{"formula": "trigonal Zn3CoTe5", "sg": "P3, No. 143", "xc": "r²SCAN+rVV10", "unit cell volume (72 atoms) [Å³]": 1897}
{"formula": "Sc2InN3", "sg": "P-3m1", "xc": "optB88-vdW", "unit cell volume (6 atoms) [Å³]": 72.34}
{"formula": "cubic lead hafnate", "xc": "PBEsol", "unit cell volume [Å³]": 69.28, "number of formula units Z": 1}
{"formula": "Ba2AuO2Br", "sg": "R-3m", "xc": "r²SCAN+D3(BJ)-ATM", "unit cell volume (hexagonal axes, 18 atoms) [Å³]": 482.2}